DFT results

SnGeSi (space group P-3m1)
functional: r2SCAN
volume: 25.6 Å³/atom